Calculated properties

Ca3 Cd1 O4 (Pmmm, orthorhombic) by DFT (PBEsol) -> median optical transition energy 7.836 eV
Ca3 Mg1 S4 (Cmmm, orthorhombic) by r2SCAN meta-GGA -> median optical transition energy 6.958 eV